(101) tetragonal FeMn₂B₂ surface in P4/mbm, 7.7-Å-thick slab by r2SCAN (remark: doubtful) => surface energy per unit area 3.01 J m⁻²
Li2CeBiS4 in P2/m by r2SCAN => μ_Ce 0.99 Bohr magnetons